Simulation summary

[MACE-MPA-0 (machine-learned potential)] α-NaAlO2: conventional cell volume (hexagonal axes, Z = 3) = 117.6 Å³, volume per atom = 9.801 Å³
[MACE-MPA-0 (machine-learned potential)] KMgCuSe2 in P2/c: unit-cell volume (Z = 2) = 276.2 Å³, volume per atom = 27.62 Å³
[r2SCAN+rVV10] P4S3I2 in P-1: volume of the unit cell (36 atoms) = 1041 Å³, volume per atom = 28.91 Å³
[optB88-vdW] KMg2AsS in I-4m2, no. 119: conventional cell volume = 299.3 Å³, number of formula units Z = 2
[PBE] ZrTiN2 in R-3m: unit cell volume (hexagonal axes) = 130.6 Å³, number of formula units Z = 3
[PBEsol] WP (tungsten phosphide) in I41md, no. 109: unit cell volume (8 atoms) = 114.3 Å³, volume per atom = 14.28 Å³
[PBEsol] Ti-Ta-Nb-Ru compound TiTaNbRu3 in Amm2, no. 38: cell volume V (Z = 2) = 180.1 Å³
[r2SCAN+D3] α-Bi: unit cell volume (hexagonal axes, 6 atoms) = 213.3 Å³
[PBE] Na2TaSbO6 in R-3, no. 148: volume of the conventional unit cell (hexagonal axes, 30 atoms) = 361.4 Å³
[BEEF-vdW] Pu-Bi compound PuBi in Fm-3m, no. 225 (remark: not the ground state): conventional cell volume = 276.2 Å³, number of formula units Z = 4
[OFR2] Mg-Ni-Al compound MgNi2Al in Fm-3m, no. 225: cell volume V (16 atoms) = 198.8 Å³
[vdW-DF-cx] baddeleyite (ZrO2): unit-cell volume (12 atoms) = 139.6 Å³